First-principles data

When IrSbSe (space group Pca21) is calculated with PET-OMat-S+D3(BJ) (machine-learned potential), the cell volume V (Z = 4) is 237.7 Å³.

When NdCoAsO (space group P4/nmm) is calculated with DFT-r2SCAN, the conventional cell volume (Z = 2) is 132.5 Å³.

When LiAlO2 (space group R-3m) is calculated with rigid-ion Morse (force field), the unit cell volume (hexagonal axes) is 119.4 Å³ and the number of formula units Z is 3.

When Ga6SbBi5 (space group Pmm2) is calculated with DFT-r2SCAN, the volume of the unit cell (12 atoms) is 377.9 Å³.